{"formula": "vanadium nickel germanide (V2Ni8Ge)", "sg": "C2/m, No. 12", "xc": "r²SCAN", "total spin moment [μB/formula unit]": 0.00}
{"formula": "cubic perovskite RbHgF3", "xc": "PBE", "total spin moment [μB per formula unit]": 0.00}
{"formula": "IrN2O7", "sg": "P1, No. 1", "xc": "r²SCAN+rVV10", "remark": "the magnetic order is undecided", "net magnetic moment [μB/formula unit]": 0.67}
{"formula": "calcium europium vanadium oxide (Ca2EuV2O8)", "sg": "R-3m, No. 166", "xc": "r²SCAN", "total magnetic moment per formula unit [μB]": 7.00}
{"formula": "potassium silver cadmium arsenide (KAgCdAs4)", "sg": "I-4m2, No. 119", "xc": "r²SCAN", "total spin moment per formula unit [μB]": 0.00}
{"formula": "copper silicide (Cu5Si2)", "sg": "P21/m, No. 11", "xc": "r²SCAN", "magnetic moment per formula unit [μB]": 0.00}
{"formula": "strontium ruthenium tantalum oxide (Sr2RuTaO6)", "sg": "P4/mmm, No. 123", "xc": "SCAN", "net magnetic moment [μB/formula unit]": 1.08}
{"formula": "barium strontium thorium oxide (BaSrTh2O6)", "sg": "R3, No. 146", "xc": "r²SCAN", "magnetic moment per formula unit [μB]": 0.00}
{"formula": "WPt3", "sg": "I4/mmm", "xc": "r²SCAN", "magnetic moment [μB/formula unit]": 0.00}
{"formula": "Tb2CF2", "sg": "P-3m1, No. 164", "xc": "r²SCAN+D4", "remark": "4f moments left out", "total spin moment [μB/formula unit]": 0.00}
{"formula": "MnTe", "sg": "R-3m", "xc": "r²SCAN+rVV10", "total magnetic moment [μB per formula unit]": 0.00}
{"formula": "NbCrNi6", "sg": "Pmm2", "xc": "r²SCAN", "net magnetisation [μB per formula unit]": 0.00}
{"formula": "Ca4AcIr intermetallic", "sg": "I4/m, No. 87", "xc": "r²SCAN", "magnetic moment per formula unit [μB]": 0.00}
{"formula": "Na2MgIn4 intermetallic", "sg": "R-3m, No. 166", "xc": "r²SCAN", "total spin moment per formula unit [μB]": 0.00}
{"formula": "AcN", "sg": "P63mc", "xc": "r²SCAN+rVV10", "magnetic moment [μB/formula unit]": 0.00}
{"formula": "barium ruthenium oxide (Ba3RuO6)", "sg": "C2/m, No. 12", "xc": "r²SCAN", "remark": "other calculations of this phase find no net moment", "total spin moment [μB per formula unit]": 2.0}